DFT results

MACE-MPA-0 (machine-learned potential) gives Ac<sub>4</sub>Ag<sub>4</sub>O<sub>4</sub>SeS<sub>3</sub> in I4mm a cell volume V (Z = 2) of 657.4 Å³ and a volume per atom of 20.54 Å³. SevenNet-0 (machine-learned potential) gives FeMn in P4/mmm a unit-cell volume of 21.03 Å³, a number of atoms in the cell of 2 and a volume per atom of 10.51 Å³. PBEsol predicts that InGaBAs<sub>3</sub> in Imm2 has a volume of the conventional unit cell of 252.0 Å³ and a number of atoms in the cell of 12. PBEsol+D3(BJ) predicts that Mg2AuAlTe4 in I-42m has a cell volume (16 atoms) of 483.3 Å³. GFN1-xTB (tight binding) predicts that Ge<sub>3</sub>Si<sub>2</sub>C in P3m1 has a conventional cell volume (Z = 1) of 119.3 Å³. LDA gives TiVSi<sub>4</sub> in P2/c a unit cell volume (12 atoms) of 154.5 Å³. HSE06 predicts that Hf3ZrCN2 in I4mm has a unit-cell volume (14 atoms) of 191.3 Å³ and a volume per atom of 13.66 Å³. r2SCAN gives La<sub>4</sub>AuGe<sub>3</sub> in Pmm2 a unit cell volume (Z = 1) of 220.2 Å³. r2SCAN predicts that RhIr<sub>2</sub>Zn<sub>3</sub>Ga<sub>3</sub> in P-62m has a unit cell volume (Z = 1) of 130.1 Å³. r2SCAN gives Sr<sub>4</sub>GeN<sub>4</sub> in C2/c a unit cell volume of 654.1 Å³ and a number of atoms in the cell of 36. r2SCAN gives Ta<sub>3</sub>W<sub>14</sub>In<sub>2</sub>Se in Amm2 a cell volume (Z = 2) of 703.6 Å³. PET-OMat-S (machine-learned potential) predicts that Cu3Au-type Pt<sub>3</sub>In has a cell volume (Z = 1) of 66.31 Å³. PBE gives rock-salt scandium bismuthide in Fm-3m a unit-cell volume of 219.4 Å³ and a number of formula units Z of 4. r2SCAN gives MnCo<sub>2</sub>In<sub>3</sub> in P4/mmm (remark: doubtful) a volume of the unit cell of 97.23 Å³ and a number of atoms in the cell of 6. PBE predicts that InGaN<sub>2</sub> in P3m1 has a unit cell volume of 55.63 Å³, a number of formula units Z of 1 and a volume per atom of 13.91 Å³. LDA gives Sn<sub>2</sub>O<sub>3</sub> (tin sesquioxide) in R-3 (remark: doubtful: it relaxed to a cell whose proportions differ from the given one's by over 8%) a cell volume V (hexagonal axes, 30 atoms) of 482.9 Å³. PBEsol predicts that Cs2LiMnF6 in Fm-3m has a cell volume (Z = 4) of 611.3 Å³. r2SCAN gives Ca<sub>2</sub>GeSi in Amm2 a conventional cell volume of 193.1 Å³ and a number of formula units Z of 2. PBE predicts that Ga<sub>4</sub>PAs<sub>3</sub> in R3m has a unit cell volume (hexagonal axes) of 552.4 Å³, a number of formula units Z of 3 and a volume per atom of 23.02 Å³. r2SCAN gives Ta<sub>4</sub>W<sub>4</sub>Mo<sub>3</sub> in C2/m a cell volume V (Z = 2) of 362.0 Å³. MACE-MPA-0 (machine-learned potential) gives CaCu<sub>2</sub>O<sub>2</sub> in I4<sub>1</sub>/amd a conventional cell volume of 271.8 Å³ and a number of atoms in the cell of 20. PBE gives Co<sub>5</sub>Ni<sub>3</sub>Ge<sub>5</sub>Si<sub>3</sub> in Pm a volume of the conventional unit cell of 205.7 Å³, a number of formula units Z of 1 and a volume per atom of 12.86 Å³. PBEsol gives InAl<sub>7</sub> in P4/mmm a cell volume of 139.0 Å³ and a number of formula units Z of 1. r2SCAN gives ordered Si<sub>0.75</sub>Ge<sub>0.25</sub> in P-4m2 a volume of the conventional unit cell (4 atoms) of 82.89 Å³ and a volume per atom of 20.72 Å³. r2SCAN predicts that Sc8P3Te4S in R-3m has a unit-cell volume (hexagonal axes) of 1045 Å³ and a number of formula units Z of 3. r2SCAN predicts that CuHg<sub>2</sub>AlS<sub>4</sub> in I-4 has a volume of the conventional unit cell of 349.0 Å³ and a number of atoms in the cell of 16. r2SCAN gives Ca<sub>3</sub>Mg<sub>4</sub>Sn<sub>4</sub> in Immm a conventional cell volume of 581.9 Å³ and a number of formula units Z of 2. PBEsol gives AgNa<sub>2</sub>AsS<sub>4</sub> in Pmn2<sub>1</sub> a unit-cell volume (Z = 2) of 390.3 Å³ and a volume per atom of 24.39 Å³. r2SCAN predicts that CaRh<sub>3</sub>Si<sub>2</sub> in Imma has a volume of the conventional unit cell of 380.9 Å³ and a number of atoms in the cell of 24. r2SCAN predicts that CaZnHf<sub>2</sub>N<sub>4</sub> in P2/m has a cell volume V (16 atoms) of 200.8 Å³. PBEsol predicts that Hf2Ti2Ru in R-3m has a unit cell volume (hexagonal axes, 15 atoms) of 262.8 Å³. SevenNet-l3i5 (machine-learned potential) predicts that AgIn in P4/mmm (remark: doubtful: it relaxed to a cell whose proportions differ from the given one's by over 8%) has a unit-cell volume of 42.55 Å³ and a number of formula units Z of 1.